Simulation summary

RhPt5In2 (Pbam); r2SCAN; reflectance (450 nm) 59 %; reflectance (550 nm) 68 %; reflectance (633 nm) 64 %; reflectance (650 nm) 63 %
K2Mg(H2P2O7)2·2H2O (P-1), n-type conduction; r²SCAN + SOC; Seebeck coefficient at 600 K (doping 1e+18 per cm³) -501 μV/K; Seebeck coefficient at 600 K (doping 1e+19 per cm³) -305 μV/K; Seebeck coefficient at 600 K (doping 1e+20 per cm³) -129 μV/K
ordered MgTe0.75Se0.25 (P-4m2); r²SCAN+rVV10 and r²SCAN (remark: signs depend on the cell's orientation); piezoelectric stress coefficient (e15) 0.17 C/m²; piezoelectric stress coefficient (e31) 0.18 C/m²
Pd3Ni8As4 (Fm-3m); r2SCAN; volume 12.4 Å³/atom
Np(OH)2Cl (P21/m); r2SCAN; nearest neighbours (O–H) 0.97 Å; nearest neighbours (Np–O) 2.41 Å; nearest neighbours (H–Cl) 2.54 Å
HgPa (P-6m2); r2SCAN; states at Fermi level with spin-orbit coupling 1.44 per eV per atom
ordered Ta1.5Nb1.5Ir (R32); r2SCAN; shear modulus 124 GPa; Young's modulus 318 GPa; Poisson ratio 0.29; density 14.7 g/cm³; hydrostatic bulk modulus 247 GPa; universal anisotropy index 0.50
1T-RhTe2; r2SCAN; superconducting gap 0.63 meV; gap spread 37 %; London penetration depth 54 nm; coherence length 120 nm; Sommerfeld coefficient with phonon enhancement 7.5 mJ/(K² mol of formula units); states of both spins at Fermi level 0.57 per eV per atom